Within HSE06+D3, AgNCO (space group No. 11) is found to have a theoretical smallest direct gap of 4.650 eV.